| Formula | Symmetry | Theory | Result |
|---|---|---|---|
| GeSiO₄ | C222₁ | GGA-PBE | cell volume 367.2 Å³; number of atoms in the cell 24 |
| ScCuPb | F-43m | LDA | cell volume (Z = 4) 234.1 Å³; volume per atom 19.51 Å³ |
| AuSn₂ | R-3m | r²SCAN | cell volume (hexagonal axes, Z = 3) 226.1 Å³; volume per atom 25.12 Å³ |
| Li₄GeS₂O₂ | Cmcm | SevenNet-0+D3(BJ) (machine-learned potential) | cell volume 497.1 Å³; number of atoms in the cell 36 |
| MnSnTeO₆ | P321 | r²SCAN+U | cell volume 324.5 Å³; number of atoms in the cell 27 |
| NaBiS₂ | I4₁/amd | PBE+D3(BJ) | cell volume (Z = 4) 363.7 Å³ |
| antiperovskite Mn3ZnN | Pm-3m | r²SCAN | cell volume (5 atoms) 61.25 Å³ |
| ScNbO₄ | P2₁/c | MACE-MPA-0 (machine-learned potential) | cell volume 135.2 Å³; number of atoms in the cell 12 |